Simulation summary

At the r2SCAN level, Fr$_{2}$CaH$_{4}$ (I4/mmm) (at 300 K) shows a lattice thermal conductivity within one 100 nm grain (a) of 2.3 W/(m K), a lattice thermal conductivity within one 100 nm grain (b) of 2.3 W/(m K) and a lattice thermal conductivity within one 100 nm grain (c) of 0.84 W/(m K).

According to r2SCAN, La$_{2}$SiO$_{4}$(CN$_{2}$) (P2$_{1}$/c) (at 300 K) has a lattice thermal conductivity within one 100 nm grain (a) of 1.3 W/(m K), a lattice thermal conductivity within one 100 nm grain (b) of 1.3 W/(m K) and a lattice thermal conductivity within one 100 nm grain (c) of 1.2 W/(m K).

According to r2SCAN, Ca$_{2}$CuRuO$_{6}$ (P2$_{1}$/c) (at 300 K) has a lattice thermal conductivity within one 100 nm grain (a) of 3.4 W/(m K), a lattice thermal conductivity within one 100 nm grain (b) of 3.4 W/(m K) and a lattice thermal conductivity within one 100 nm grain (c) of 3.7 W/(m K).

At the r2SCAN level, BaSr2TiO5 (Immm) (at 300 K) shows a lattice thermal conductivity within one 100 nm grain (a) of 4.1 W/(m K), a lattice thermal conductivity within one 100 nm grain (b) of 2.5 W/(m K) and a lattice thermal conductivity within one 100 nm grain (c) of 1.7 W/(m K).

At the r2SCAN level, Sm(OH)$_{2}$Cl (Pnma) (at 300 K) shows a lattice thermal conductivity within one 100 nm grain (c) of 2.9 W/(m K).

At the r2SCAN level, CuPS$_{3}$ (P4$_{2}$/mnm) (at 300 K) shows a lattice thermal conductivity within one 100 nm grain (a) of 1.7 W/(m K), a lattice thermal conductivity within one 100 nm grain (b) of 1.7 W/(m K) and a lattice thermal conductivity within one 100 nm grain (c) of 1.9 W/(m K).

According to r2SCAN, RaAl$_{4}$S$_{7}$ (Pmn2$_{1}$) (at 600 K) has a lattice thermal conductivity within one 100 nm grain (a) of 0.61 W/(m K), a lattice thermal conductivity within one 100 nm grain (b) of 0.78 W/(m K) and a lattice thermal conductivity within one 100 nm grain (c) of 0.99 W/(m K).

At the r²SCAN+U level, Ba$_{3}$NiSb$_{2}$O$_{9}$ (P6$_{3}$/mmc) (at 600 K) shows a lattice thermal conductivity within one 100 nm grain (a) of 1.3 W/(m K), a lattice thermal conductivity within one 100 nm grain (b) of 1.3 W/(m K) and a lattice thermal conductivity within one 100 nm grain (c) of 1.3 W/(m K).